{"compound": "Sr2PdO3", "space_group": "Immm", "method": "r2SCAN+rVV10", "cell volume [Å³]": 178.4, "number of formula units Z": 2}
{"compound": "AlGa2NAs2", "space_group": "Imm2", "method": "HSE06", "cell volume [Å³]": 216.9, "number of formula units Z": 2}
{"compound": "Ba2PtSe", "space_group": "R-3m", "method": "PET-OMat-S+D3(BJ) (machine-learned potential)", "cell volume (hexagonal axes, 12 atoms) [Å³]": 412.0, "volume per atom [Å³]": 34.33}
{"compound": "BiTa7O19", "space_group": "P-6c2", "method": "r²SCAN", "cell volume (Z = 2) [Å³]": 673.4}
{"compound": "Re2SSeTe2", "space_group": "P3m1", "method": "LDA", "cell volume [Å³]": 121.8, "number of atoms in the cell": 6}
{"compound": "zirconium dioxide", "space_group": "Pca21", "method": "r²SCAN", "cell volume (12 atoms) [Å³]": 136.7, "volume per atom [Å³]": 11.39}
{"compound": "Sn5C", "space_group": "P3m1", "method": "MACE-MPA-0 (machine-learned potential)", "cell volume [Å³]": 173.0, "number of atoms in the cell": 6, "volume per atom [Å³]": 28.83}
{"compound": "Ba2GaGe3F2", "space_group": "P-4m2", "method": "PBEsol", "cell volume [Å³]": 173.0, "number of atoms in the cell": 8}
{"compound": "rock-salt ScN", "space_group": "Fm-3m", "method": "SCAN", "cell volume [Å³]": 91.20, "number of atoms in the cell": 8, "volume per atom [Å³]": 11.40}
{"compound": "K2PtP2", "space_group": "Cmcm", "method": "PBE", "cell volume [Å³]": 559.4, "number of formula units Z": 4}
{"compound": "CaAuZn3", "space_group": "I4mm", "method": "r2SCAN+D3(BJ)-ATM", "cell volume [Å³]": 189.6, "number of formula units Z": 2, "volume per atom [Å³]": 18.96}
{"compound": "orthorhombic tridymite (silicon dioxide)", "space_group": "C2221", "method": "rev-vdW-DF2", "cell volume [Å³]": 342.9, "number of atoms in the cell": 24}
{"compound": "WRhNi2", "space_group": "I4/mmm", "method": "MACE-MPA-0 (machine-learned potential)", "cell volume [Å³]": 103.8, "number of atoms in the cell": 8}
{"compound": "Hg2Zn3S3Te2", "space_group": "R3m", "method": "r²SCAN", "cell volume (hexagonal axes) [Å³]": 765.0, "number of atoms in the cell": 30, "volume per atom [Å³]": 25.50}
{"compound": "SrIn2SnO6", "space_group": "R3", "method": "SevenNet-l3i5 (machine-learned potential)", "cell volume (hexagonal axes) [Å³]": 425.6, "number of atoms in the cell": 30}
{"compound": "HfNiGa", "space_group": "P-62m", "method": "PET-MAD-S 1.6 (machine-learned potential)", "cell volume (Z = 3) [Å³]": 136.7}
{"compound": "gallium(III) phosphide", "space_group": "P-6m2", "method": "GFN1-xTB (tight binding)", "cell volume (Z = 1) [Å³]": 38.96}
{"compound": "Ti2WNbRu4", "space_group": "Pmmm", "method": "PBE", "cell volume (Z = 1) [Å³]": 120.2}
{"compound": "SrAg2ZnSn", "space_group": "Imm2", "method": "r²SCAN", "cell volume [Å³]": 234.3, "number of atoms in the cell": 10}
{"compound": "AgI", "space_group": "P63cm", "method": "r2SCAN+rVV10", "cell volume [Å³]": 393.4, "number of formula units Z": 6}
{"compound": "In2WO6", "space_group": "P42/mnm", "method": "r²SCAN", "cell volume [Å³]": 221.9, "number of formula units Z": 2, "volume per atom [Å³]": 12.33}
{"compound": "Sr2CdSb2", "space_group": "Cmc21", "method": "B3LYP+SOC", "cell volume (Z = 4) [Å³]": 714.4}
{"compound": "LiSi2As3", "space_group": "Cc", "method": "r²SCAN", "cell volume (Z = 4) [Å³]": 513.1}
{"compound": "MnAu3S4", "space_group": "I-42m", "method": "MACE-MPA-0 (machine-learned potential)", "remark": "doubtful: it relaxed to a cell whose proportions differ from the given one's by over 8%", "cell volume (Z = 2) [Å³]": 343.6}
{"compound": "vanadium monotelluride", "space_group": "Cmcm", "method": "PBEsol", "cell volume [Å³]": 165.1, "number of atoms in the cell": 8, "volume per atom [Å³]": 20.64}
{"compound": "CaH4O2BrCl", "space_group": "Cm", "method": "MACE-MPA-0 (machine-learned potential)", "remark": "doubtful", "cell volume (Z = 2) [Å³]": 335.2, "volume per atom [Å³]": 18.62}
{"compound": "SrCaAgMg", "space_group": "Pm", "method": "PBEsol", "cell volume (8 atoms) [Å³]": 250.0}
{"compound": "In3GaSe3S", "space_group": "P3m1", "method": "PET-OMat-S+D3(BJ) (machine-learned potential)", "cell volume [Å³]": 218.0, "number of formula units Z": 1}
{"compound": "BaCdSnO4", "space_group": "Pmc21", "method": "r²SCAN", "cell volume [Å³]": 215.5, "number of formula units Z": 2}
{"compound": "CaBi2", "space_group": "Cmcm", "method": "MACE-MPA-0 (machine-learned potential)", "cell volume [Å³]": 383.4, "number of formula units Z": 4}
{"compound": "VAl2", "space_group": "Cmmm", "method": "r2SCAN-L", "cell volume [Å³]": 171.4, "number of formula units Z": 4}
{"compound": "Pt3Cu", "space_group": "Cmmm", "method": "r²SCAN", "cell volume [Å³]": 115.7, "number of atoms in the cell": 8}